Calculated properties

Zn8Au3Y3 [C2/m, monoclinic] was studied in DFT-r2SCAN, where its elastic constant (C44) equals 40.8 GPa, its elastic constant (C55) equals 30.3 GPa, its elastic constant (C66) equals 36.3 GPa, its elastic constant (C15) equals 1.7 GPa, its elastic constant (C25) equals -18.1 GPa and its elastic constant (C35) equals 11.7 GPa.
Within DFT-r2SCAN, SnIn2Sr [P2_1/m, monoclinic] is found to have an elastic constant (C11) of 40.0 GPa, an elastic constant (C12) of 33.1 GPa, an elastic constant (C13) of 25.4 GPa, an elastic constant (C22) of 51.6 GPa, an elastic constant (C23) of 32.2 GPa and an elastic constant (C33) of 61.7 GPa.
AlIn2ScO6 [R3, rhombohedral] was studied in DFT-r2SCAN, where its elastic constant (C15) equals 12.6 GPa.
Within DFT-r2SCAN, CoFeYSi2 [I-4m2, tetragonal] is found to have an elastic constant (C11) of 254 GPa, an elastic constant (C12) of 51.6 GPa, an elastic constant (C13) of 65.3 GPa, an elastic constant (C33) of 230 GPa, an elastic constant (C44) of 108 GPa and an elastic constant (C66) of 122 GPa.